AgKC2O5 (P1) by DFT-r2SCAN => total spin moment 0.00 μB/formula unit
C12H8N4S2 (P2_1/c) by HSE06+D3 => net moment per formula unit 0.00 μB
Ir3ZrB4 (P6_3/m) by DFT-PBE => total magnetic moment 0.00 μB per formula unit
L12 PtFe3 by DFT (LDA) => total magnetic moment 8.11 μB per formula unit
VPd6In (P4/mmm) by WC (remark: other calculations of this phase find no net moment) => net magnetisation 0.54 μB per formula unit
Cs2AuICl6 (I4/mmm) by r2SCAN+rVV10 => total spin moment per formula unit 0.00 μB
LiSrAs (P-62m) by DFT-PBE => total magnetization per formula unit 0.00 μ_B
BeYKSe3 (Cmcm) by r2SCAN+rVV10 => total spin moment 0.00 μB per formula unit
YTa5Ru4 (P4/mmm) by DFT-PBEsol => net magnetic moment 0.00 μB per formula unit
Cs2LiLuSb2 (P-4m2) by DFT-r2SCAN => net magnetisation 0.00 μB per formula unit
TiBaNa2O4 (I-42m) by DFT-r2SCAN => net moment per formula unit 0.00 μB
MoMn3O6 (R-3) by r2SCAN+U => magnetic moment 5.0 μB per formula unit
FeCuF5 (C2/m) by r2SCAN+U => net magnetic moment 0.00 μB per formula unit
NaLi2NbS4 (I-42m) by DFT-r2SCAN => magnetic moment 0.00 μB/formula unit
FePt5Zn4 (P4/mmm) by DFT-PBEsol (remark: another spin order may be lower) => net magnetic moment 3.48 μB per formula unit
Ga2TiZr3 (Cmmm) by DFT-r2SCAN => total magnetic moment 0.00 μB/formula unit
TlPaF6 (R-3m) by DFT-r2SCAN => magnetic moment 0.00 μB/formula unit
FeHf2Si2 (Immm) by DFT-r2SCAN => magnetic moment 0.00 μB per formula unit
MnZnS2 (Pna2_1) by DFT-r2SCAN => net magnetic moment 0.00 μB per formula unit
RuBaSi (P4/nmm) by DFT-PBE => total magnetization per formula unit 0.00 μ_B
B2 CoFe by DFT-PBEsol => net moment 4.50 μB/formula unit
Co2CdO3 (P3m1) by WC (remark: not the ground state) => magnetic moment per formula unit 5.98 μB
NiPbCsF6 (P312) by r2SCAN+U => magnetic moment per formula unit 0.00 μB
AsF6B (R3) by r2SCAN+rVV10 => net magnetic moment 0.00 μB per formula unit